Simulation summary

At the r2SCAN+rVV10 level, Al2SbAs [P-4m2] shows a S11 + S12 at 0 K of 9.91 1/TPa, a S13 at 0 K of -4.77 1/TPa and a S33 at 0 K of 14.7 1/TPa.
At the r2SCAN level, Ca3Al3SbSi2O14 [P321] shows a S11 + S12 at 0 K of 5.23 1/TPa, a S13 at 0 K of -1.77 1/TPa and a S33 at 0 K of 5.42 1/TPa.